Simulation summary

monoclinic C2Br2F4 (P21/c)
functional: r²SCAN+rVV10
electron DOS mass mde: 4.2 m0
effective density of states for electrons at T = 300 K: 2.2e+20 cm^-3
splitting between the lowest and second-lowest conduction bands: 0.12 eV
mh*: 4.1 m0
hole density-of-states effective mass: 6.9 m0
effective density of states in the valence band at 300 K: 4.6e+20 cm^-3

rhombohedral RbLi2PuI6 (R3)
functional: r²SCAN+rVV10
electron DOS mass mde: 12 m0
effective density of states for electrons at T = 300 K: 1.1e+21 cm^-3
energy separation to the next conduction band of the same spin: 0.01 eV
exchange splitting between the conduction band minima of the two spin channels: 1.73 eV
hole density-of-states effective mass: 20 m0
effective density of states in the valence band at 300 K: 2.2e+21 cm^-3